[PBEsol+DMFT] monoclinic Nb2 Pd1 Se6 (No. 12), -1.5% biaxial strain in the (100) plane, other dimensions held: largest persistent d-electron local moment in the paramagnet = 0.054 μB, highest instantaneous on-site magnetic moment of the d electrons = 1.674 μB, mass enhancement m*/m = 1.061
[r2SCAN+rVV10] Nb4In2C3 (P-3m1): compression modulus = 181 GPa
[r2SCAN with spin–orbit coupling] tetragonal Mo1 Sn1 V4 (No. 123): magnetic anisotropy constant K = 0.63 MJ/m³, magnetic anisotropy ΔE = 0.18 meV per magnetic atom
[r2SCAN+rVV10] orthorhombic ordered InAs0.75P0.25 (No. 25), at 600 K: median mean free path of heat carriers = 290 nm, median v_g of heat-carrying phonons = 2.3 km s⁻¹, median relaxation time of heat-carrying phonons = 120 ps
[PBEsol+D3(BJ)] trigonal Ba2 Ca1 S3 (No. 164), Na_{Ba} defect, 1 in 8 (remark: doubtful: it includes the strain energy of another functional's geometry): ΔE_sub = 3.76 eV
[optB86b-vdW] Dy15Mg2I16Cl31 (P1) (remark: 4f levels left out): computed band gap = 1.82 eV
[r2SCAN+rVV10 with HSE06 band edges] YOBr/In2Se3-down van der Waals heterostructure: CBO (top layer − the bottom layer) = 1.84 eV
[r2SCAN+U] Ba5Sm8Mn4O21 (I4/m): c_V(298 K) = 0.332 J g⁻¹ K⁻¹
[r2SCAN+U] monoclinic F4 Mg1 Mn1 (No. 14): NN Mg–F separation = 1.98 Å, NN Mn–F separation = 2.08 Å
[r2SCAN] tetragonal Al1 La3 Ni1 (No. 136): 3p-projected electron count per Al site in the occupied bands = 2.1, occupied Al 3p band center relative to the Fermi level = -1.58 eV
[r2SCAN] B2 CoGa (Pm-3m), +2% biaxial strain in the (111) plane: lowest zone-centre optic mode frequency (negative when imaginary) = 216.5 1/cm
[r2SCAN] tetragonal Co2 Ga2 La1 (No. 139): 4s-projected electron count per Ga site in the occupied bands = 1.2, occupied Ga 4s band center relative to the Fermi level = -6.71 eV, 4p-projected electron count per Ga site in the occupied bands = 2.4, occupied Ga 4p band center relative to the Fermi level = -2.55 eV
[rev-vdW-DF2] H1 Nb1 S2, two-dimensional (2D) nanosheet, two layers, turned 180°, S over Nb: VBM depth below vacuum = 6.44 eV
[HSE06] (10-11)-oriented rhombohedral O6 Rh1 Sr4 surface (No. 167), Sr termination above 2 O, from the bulk band edges: conduction band minimum below the vacuum level = 3.25 eV
[r2SCAN with the coupling to phonons] hexagonal Ba1 Cd4 Er1 (No. 191): Sommerfeld constant γ from r2SCAN = 15.50 mJ/(mol K²)
[HSE06+D3(BJ)] Ta2WMoSe8 (P-6m2), -1.6% uniaxial strain along [11-20]: DOS within ~0.4 eV of E_F = 0.264 states/eV per atom
[N12] monoclinic Co2 Fe1 Ni1 Pt4 (No. 10), -1% biaxial strain in the (100) plane: magnetic moment = 1.04 μB per atom
[PBEsol] cubic Cu1 Ir1 Rh1 Si1 (No. 216), Vac_{Cu}^{×} defect, 32-atom cell, from the pure elements: defect formation energy = 0.11 eV
[r2SCAN] monoclinic Br1 Cu1 H2 K1 O6 Se2 (No. 13): electron density-of-states effective mass = 11 m_e, effective density of states for electrons at T = 300 K = 9.7e+20 cm^-3, energy separation to the next conduction band of the same spin = 2.61 eV, hole effective mass = 1.9 m_e, m*_DOS,h = 5.8 m_e, effective valence band density of states (300 K) = 3.5e+20 cm^-3
[r2SCAN] orthorhombic Al7 Cu5 Np1 (No. 44): NN Cu–Al separation = 2.51 Å, nearest-neighbour Cu–Cu distance = 2.51 Å, nearest-neighbour Al–Al distance = 2.64 Å, NN Np–Al separation = 3.01 Å
[r2SCAN+rVV10 shifted to the HSE06 gap] monoclinic Cl2 Cs1 I1 Sn1 (No. 11): RI (long-wavelength limit) = 2.05, high-frequency relative permittivity = 4.20, real refractive index (589 nm) = 2.21, long-wavelength birefringence = 0.476, birefringence Δn at 589 nm = 0.753, direct absorption onset at α = 1 μm⁻¹ = 3.11 eV
[r2SCAN] tetragonal Al2 Cu1 Se4 (No. 121): plasma frequency = 2.50 eV, r.m.s. Fermi speed = 3.08 ×10⁵ m/s, λ × ρ_0 = 25.3 ×10⁻¹⁶ Ω m², plasma frequency along the direction where it is lowest = 1.33 eV, highest plasma frequency ω_p in any direction = 2.91 eV, best-axis ρλ = 19.6 ×10⁻¹⁶ Ω m²
[r2SCAN] monoclinic In5 Mg4 Pt2 (No. 10): ΔH_f = -0.41 eV per atom
[r2SCAN] hexagonal Al1 Ni6 Zn1 (No. 187): EFG tensor eigenvalue V_zz for Zn = -0.02 ×10²¹ V/m², EFG tensor eigenvalue V_zz for Al = -0.13 ×10²¹ V/m², EFG asymmetry (Al) = 0.00, magnitude of C_Q(Al) = 0.464 MHz, highest zero-field quadrupole resonance frequency of the Al nuclei = 0.139 MHz